{"formula": "Ni9BiSb2O3", "sg": "P-3m1", "xc": "PBEsol+DMFT", "Sommerfeld coefficient [mJ/(mol K²)]": 59.95}
{"formula": "orthorhombic Co₃NiAl₆", "sg": "Amm2", "case": "fixed Ru₃NiAl₆ cell", "xc": "PBEsol+DMFT", "Sommerfeld coefficient [mJ/(mol K²)]": 28.34}
{"formula": "orthorhombic IrRh", "sg": "Pmmn", "xc": "PBEsol+DMFT", "Sommerfeld coefficient [mJ/(mol K²)]": 5.714}
{"formula": "CoInSi", "sg": "P21/m", "case": "+3% biaxial strain in the (010) plane", "xc": "PBEsol+DMFT", "Sommerfeld coefficient [mJ/(mol K²)]": 4.656}
{"formula": "orthorhombic VPd₂", "sg": "Cmcm", "xc": "PBEsol+DMFT", "Sommerfeld coefficient [mJ/(mol K²)]": 14.580}
{"formula": "cubic Sc₂PtPd", "sg": "Fm-3m", "xc": "PBEsol+DMFT", "Sommerfeld coefficient [mJ/(mol K²)]": 5.824}
{"formula": "Ni2PdCu3P6", "sg": "R-3", "xc": "PBEsol+DMFT", "Sommerfeld coefficient [mJ/(mol K²)]": 10.34}
{"formula": "trigonal Ni₄In₃Sn₂Sb", "sg": "P3m1", "xc": "PBEsol+DMFT", "Sommerfeld coefficient [mJ/(mol K²)]": 10.26}
{"formula": "tetragonal V₂Al", "sg": "I4/mmm", "xc": "PBEsol+DMFT", "Sommerfeld coefficient [mJ/(mol K²)]": 8.091}
{"formula": "tetragonal MnRh₂Al₃", "sg": "P4/mmm", "case": "fixed MnCo₂Al₃ cell", "xc": "PBEsol+DMFT", "Sommerfeld coefficient [mJ/(mol K²)]": 35.328}
{"formula": "orthorhombic Rh₃Co₂", "sg": "Cmmm", "xc": "PBEsol+DMFT", "Sommerfeld coefficient [mJ/(mol K²)]": 43.120}
{"formula": "MgTi3Pt4", "sg": "R-3m", "xc": "PBEsol+DMFT", "Sommerfeld coefficient [mJ/(mol K²)]": 17.136}